Simulation summary

compound & symmetry & case & theory & remark & result \\
\hline
beta-BaZn$_2$As$_2$ & I4/mmm, tetragonal & conduction-band electrons & r²SCAN+SOC & The undoped crystal's own electrons and holes change the coefficient by 10 μV/K or more up to 10¹⁹ per cm³ at 300 K, up to 10¹⁹ at 600 K and up to 10²⁰ at 900 K, and the second set's often at heavier doping and lower temperature too. Those values hang on the overlap, and on giving electrons and holes the same relaxation time. r2SCAN can close a real gap. HSE06 gives these bands a gap of 0.27 eV & largest ratio of power factor to scattering time at room temperature with a thermopower of at least 100 μV/K in magnitude 2.6 ×10¹⁰ W/(m K² s); largest ratio of power factor to scattering time at 600 K with a thermopower of at least 100 μV/K in magnitude 7.0 ×10¹⁰ W/(m K² s); largest ratio of power factor to scattering time at 900 K with a thermopower of at least 100 μV/K in magnitude 13 ×10¹⁰ W/(m K² s) \\
In3GaO6 & Ia-3 & interstitial H & HSE06 & - & E(+1/0) - E$_{VBM}$ 2.72 eV; E$_{CBM}$ - E(+1/0) 0.02 eV \\
CuIn4SbS8 & R3m & - & HSE06 & - & calculated E$_g$ 0.36 eV \\
orthorhombic strontium indium arsenide (Sr$_3$In$_2$As$_4$) & Pnnm, orthorhombic & - & r²SCAN+rVV10 & - & phonon free energy at 50 K 23 meV per atom; phonon free energy at 100 K 17 meV per atom; phonon free energy at 200 K -7 meV per atom; phonon free energy at 298 K -43 meV per atom; phonon free energy at 600 K -197 meV per atom; phonon free energy at 1000 K -462 meV per atom \\